r2SCAN meta-GGA run on Au2Ga-based alloy with site fractions of 8/16 Ni on the Au sublattice and 2/8 Pb on the Ga sublattice (remark: it fails the test of stability) finished: volume change on forming from the elements = -4.94 %, heat of formation = -0.124 eV/atom, energy above competing phases = 0.11 eV/atom
r2SCAN meta-GGA run on Ni3Al-based alloy with site fractions of 6/15 Pt on the Ni sublattice and 2/5 Sb on the Al sublattice finished: volume change on forming from the elements = -11.0 %, heat of formation = -0.437 eV/atom, energy above competing phases = 0.026 eV/atom
r2SCAN meta-GGA run on Ag-substituted Au7In3 (21 of 42 Au sites) finished: volume change on forming from the elements = -5.57 %, heat of formation = -0.1490 eV/atom, energy above competing phases = 0.0057 eV/atom
r2SCAN meta-GGA run on Pd-substituted Ni3Al (3 of 15 Ni sites) finished: volume change on forming from the elements = -6.44 %, heat of formation = -0.4362 eV/atom, energy above competing phases = 0.0494 eV/atom